Calculated properties

When holes in HfBa₂Te₂S₂ (No. 139) is calculated with r²SCAN + SOC (remark: The undoped crystal's own electrons and holes change the coefficient by 10 μV/K or more up to 10¹⁸ per cm³ at 300 K, up to 10¹⁹ at 600 K and up to 10²⁰ at 900 K, and the second set's often at heavier doping and lower temperature too. Those values, of which some even have their sign reversed, hang on the gap, and on giving electrons and holes the same relaxation time. r2SCAN usually makes a gap too narrow. HSE06 gives these bands a gap of 0.56 eV), the Seebeck coefficient at 600 K (doping 1e+18 per cm³) is -27 μV/K, the Seebeck coefficient at 600 K (doping 1e+19 per cm³) is 230 μV/K, the Seebeck coefficient at 600 K (doping 1e+20 per cm³) is 151 μV/K and the Seebeck coefficient at 600 K (doping 1e+21 per cm³) is 64 μV/K.
When Ba₄As₂ClBr (No. 10) (in the Sr₄As₂ClBr lattice) is calculated with PBEsol, the lowest optical phonon at the zone centre (negative if imaginary) is 33.47 cm⁻¹.